ScTe5 (Cmcm) by r2SCAN+rVV10 => total spin moment 0.00 μB per formula unit
LiSiB6 (Cmce) by DFT-r2SCAN => total spin moment 0.00 μB per formula unit
Ni2CrTe3 (P3m1) by r2SCAN+rVV10 (remark: the magnetic order is undecided) => total spin moment 0.00 μB per formula unit
ScNbGe (P-62m) by DFT-r2SCAN => total spin moment 0.00 μB per formula unit
tr3-calcium disilicide by DFT-r2SCAN => total spin moment 0.00 μB per formula unit
Sr2InSbO6 (P21/c) by DFT-HSE06 => total spin moment 0.00 μB per formula unit
NpCuS2 (P21/c) by DFT-PBEsol => total spin moment 4.0 μB per formula unit
Ta2BeGe2 (P4/mbm) by DFT-PBEsol => total spin moment 0.00 μB per formula unit